With DFT (r2SCAN), we obtain for Cs3KLi4O4 (No. 1) a lowest optical-branch frequency at the BZ center (negative for an imaginary mode) of 22.67 cm^-1, a mean high-frequency relative permittivity of 2.740 and a mean long-wavelength refractive index of 1.655.
With DFT (r2SCAN), we obtain for La2RhSn2 (C2/m) an abs. cross section per particle volume (small sphere in water, 400–700 nm) of 16 μm²/μm³ and an abs. cross section per particle volume (small sphere in water, 700–1350 nm) of 6.4 μm²/μm³.
Calculations on Cr2GeTe3 (No. 11) with r2SCAN+rVV10 yield an energy above the convex hull of competing phases of 31 meV/atom and a density of states at the Fermi level of 0.25 per eV per atom.
Calculations on Fe2Ga (No. 194) with DFT (r2SCAN) yield a logarithmic derivative of the magnetic moment with respect to volume of 0.74 and a modulus of hydrostatic compression of 139 GPa.
With r2SCAN+U, we obtain for Pb2VOF6 (No. 15) a conduction-band effective mass of 8.20 mₑ.
Calculations on beta-MoB with hybrid DFT (HSE06) yield a lowest optical-branch frequency at the BZ center (negative for an imaginary mode) of 205.5 cm^-1.
Calculations on Ta2CSe2 (No. 166) with r2SCAN+rVV10 yield an electric field gradient V_zz at Ta of -7.63 ×10²¹ V/m², an asymmetry parameter of the electric field gradient at Ta of 0.00, an unsigned quadrupole coupling constant (QCC) of Ta of 584 MHz, a highest Ta NQR frequency of 125 MHz, an electric field gradient V_zz at C of 0.06 ×10²¹ V/m² and an asymmetry parameter of the electric field gradient at C of 0.01.
With r2SCAN+U, we obtain for BiCuTeO6 (No. 13) an electric field gradient V_zz at Cu of -14.9 ×10²¹ V/m², an asymmetry parameter of the electric field gradient at Cu of 0.44, an unsigned quadrupole coupling constant (QCC) of Cu of 79.3 MHz and a highest Cu NQR frequency of 40.9 MHz.
With HSEsol, we obtain for Sr2MgAg (No. 225) a DOS within ~0.4 eV of E_F of 0.724 states/eV per atom.
Calculations on Y2Pt4Al3Si (No. 115) with DFT (r2SCAN) yield an average Bader volume per Y atom of 15.3 Å^3, an average Bader volume per Pt atom of 28.8 Å^3, an average Bader volume per Al atom of 6.5 Å^3 and an average Bader volume per Si atom of 13.5 Å^3.
With r2SCAN+rVV10, we obtain for KCeHgCl6 (No. 163) an unsigned quadrupole coupling constant (QCC) of Cl of 13.7 MHz and a highest Cl NQR frequency of 7.35 MHz.
With DFT (r2SCAN), we obtain for Mg2CuAg (No. 123) a D(E_F) of 0.28 per eV per atom.
With rMGGAC, we obtain for FeV2InN (P4/mmm) a magnetization M of 0.44 Bohr magnetons per atom.
With DFT (r2SCAN), we obtain for TiNb3 (No. 123) a maximum ρλ over the transport axes of 7.70 ×10⁻¹⁶ Ω m².
With DFT-PBEsol, we obtain for Zr2Nb2C3 (No. 12) an ω_log of 33.7 meV and a λ⟨ω²⟩ of 573 meV².
Calculations on ScH2I3 (No. 194) with hybrid DFT (HSE06) yield a calculated band gap of 2.01 eV.
With DFT (r2SCAN), we obtain for CuIn2AsS2 (I-4m2) (at 300 K) a median phonon mean free path for heat conduction of 110 nm, a median speed of heat-carrying phonons of 2.1 km/s and a median lifetime of heat-carrying phonons of 55 ps.
Calculations on C14H26Cl4Hg2N2O4P2S2 (P-1) with r2SCAN+rVV10 yield an energy above the convex hull of 142 meV/atom, a cohesion energy of 4.15 eV atom⁻¹, a theoretical density of 2.48 g/cc and a formation energy per atom including spin-orbit coupling of -0.404 eV atom⁻¹.
Calculations on V7W6 (No. 166) with DFT (r2SCAN) yield an ω_p of 2.78 eV, a √⟨v_F²⟩ of 2.58 ×10⁵ m/s, a ρλ of 18.0 ×10⁻¹⁶ Ω m², a ħω_p,min of 2.49 eV, a maximum plasma frequency of 2.91 eV and a ρ × λ (best axis) of 15.8 ×10⁻¹⁶ Ω m².
Calculations on CeCrOS2 (No. 12) with DFT (r2SCAN) yield an optical reflectivity R at 450 nm of 28 %, an optical reflectivity R at 550 nm of 29 %, an optical reflectivity R at 633 nm of 31 % and an optical reflectivity R at 650 nm of 30 %.
With DFT (r2SCAN), we obtain for LiLa2ReO6 (P21/c) a ΔH_f of -2.86 eV atom⁻¹.
Calculations on Sr4Au2N (No. 139) with optB88-vdW (remark: doubtful: it includes the strain energy of another functional's geometry) yield a ΔH_f of -0.78 eV atom⁻¹.
With DFT (r2SCAN), we obtain for Y3Rh2Si4 (No. 12) a maximum ρλ over the transport axes of 34.4 ×10⁻¹⁶ Ω m².
With isotropic Eliashberg theory in r2SCAN, we obtain for CaMg4Zn2 (P42/mnm) an isotropic Eliashberg T_c of 0.4 K.
With RPA, we obtain for zinc-blende CuF (at the r2SCAN geometry) a ΔH_f of -0.95 eV atom⁻¹.
With DFT (r2SCAN), we obtain for Mn2Al3 (No. 213) a bulk elastic modulus of 85 GPa.
With hybrid DFT (HSE06), we obtain for Bi3In5S12(100) (No. 12) (S termination above S and In, from the bulk band edges) a surface EA of 4.73 eV.
With DFT (r2SCAN), we obtain for LaGdS3 (No. 62) an energy above the convex hull of 0.0 meV/atom, a cohesion energy of 5.81 eV atom⁻¹ and a theoretical density of 5.48 g/cc.
Calculations on Sr2AgIn (No. 11) with DFT (r2SCAN) yield an electric field gradient V_zz at Ag of -13.2 ×10²¹ V/m², an asymmetry parameter of the electric field gradient at Ag of 0.21, an electric field gradient V_zz at In of 5.29 ×10²¹ V/m², an asymmetry parameter of the electric field gradient at In of 0.58, an unsigned quadrupole coupling constant (QCC) of In of 98.7 MHz and a highest In NQR frequency of 16.0 MHz.
With r2SCAN+U, we obtain for TaWO4(111) (No. 65) (2 O termination above TaW) a surface energy γ of 1.56 J m⁻².
Calculations on In6PSb5(100) (No. 12) (12.9 Å slab) with DFT (r2SCAN) yield an E_vac − E_F of 4.69 eV.
Calculations on K3BiSc2Se6 (C2/m) with r2SCAN+SOC yield a valence-band spin-splitting energy of 0.00 meV, a valence-band spin-splitting strength α_v of 0.00 eV Å, a SOC-induced conduction-band spin splitting of 0.00 meV and a conduction-band spin-splitting constant α of 0.00 eV Å.